Calculated properties

orthorhombic CuF₄Ni (No. 65); WC (remark: other calculations of this phase find no net moment); magnetic moment 2.00 μB per formula unit
monoclinic Co₃LaO₇Sr₂ (No. 3); r²SCAN (remark: another spin order may be lower); magnetic moment 8.00 μB per formula unit
monoclinic Ag₁₆Ca₇CdTe₁₆ (No. 10); HSEsol; magnetic moment 0.00 μB per formula unit
CoPtCu (P3m1); PW91 (remark: another spin order may be lower); magnetic moment 1.94 μB per formula unit
orthorhombic CaGe₂H₄Sr₅ (No. 38); r2SCANh; magnetic moment 0.00 μB per formula unit
1T-Li₂NiO₂; r2SCAN+U; magnetic moment 0.00 μB per formula unit
monoclinic C₁₀K₄N₂₀Ti₅ (No. 12); r²SCAN (remark: the magnetic order is undecided); magnetic moment 4.00 μB per formula unit
4H polytype of I₂Pb; HSE06+D3; magnetic moment 0.00 μB per formula unit
La2Pt3Si (R-3m); r²SCAN; magnetic moment 0.00 μB per formula unit
tetragonal Fe₃Mn₄Ni (No. 139); rVV10 (remark: another spin order may be lower); magnetic moment 13.85 μB per formula unit
tetragonal C₂Cr₃Mn₃Zn₂ (No. 99); r2SCAN+rVV10 (remark: another spin order may be lower); magnetic moment 17.21 μB per formula unit
CaCrMnP2 (I-4m2); r²SCAN (remark: doubtful: it relaxed to a cell whose proportions differ from the given one's by over 8%; other calculations of this phase find no net moment); magnetic moment 4.41 μB per formula unit
orthorhombic S₂Si (No. 33); r2SCAN+rVV10; magnetic moment 0.00 μB per formula unit
hexagonal KNd₂S₃ (No. 194); r²SCAN (remark: 4f moments left out); magnetic moment 0.00 μB per formula unit
ilmenite NaBiO3 (R-3); r²SCAN; magnetic moment 0.00 μB per formula unit
CsNbN2 (I-42d); r2SCANh; magnetic moment 0.00 μB per formula unit
trigonal Co₂Si₃ (No. 164); r²SCAN; magnetic moment 0.00 μB per formula unit
monoclinic PbTe₄Y₂ (No. 10); r2SCAN+rVV10; magnetic moment 0.00 μB per formula unit
monoclinic GeORb₂S₂ (No. 12); r2SCAN+rVV10; magnetic moment 0.00 μB per formula unit
MgZn2O3 (Imm2); HSE; magnetic moment 0.00 μB per formula unit
tetragonal GeHfSe (No. 129); r²SCAN; magnetic moment 0.00 μB per formula unit
trigonal Ac₂Cu (No. 164); GGA-PBE; magnetic moment 0.00 μB per formula unit
KSbS2 (C2/c); HSE06+D3; magnetic moment 0.00 μB per formula unit
hexagonal NiPdSr₂ (No. 194); r2SCAN+rVV10; magnetic moment 0.29 μB per formula unit
monoclinic Cu₁₆Hg₇ReS₈Si₈Te₂₄ (No. 8); r2SCAN+rVV10; magnetic moment 0.00 μB per formula unit
orthorhombic CuGeLiS₃ (No. 36); r²SCAN; magnetic moment 0.00 μB per formula unit
hexagonal O₄TaTl₃ (No. 173); r²SCAN; magnetic moment 0.00 μB per formula unit
K2OsI2Cl4 (C2/m); r2SCAN+rVV10; magnetic moment 0.00 μB per formula unit
hexagonal AlN₂Zr₄ (No. 194); r²SCAN (remark: the magnetic order is undecided); magnetic moment 0.62 μB per formula unit
cubic CoCrMn₂ (No. 225); GGA-PBEsol (remark: doubtful); magnetic moment 4.81 μB per formula unit
hexagonal FeGeN₂ (No. 194); HSE (remark: another spin order may be lower); magnetic moment 2.15 μB per formula unit
Th2SbN2 (I4/mmm); r²SCAN; magnetic moment 0.00 μB per formula unit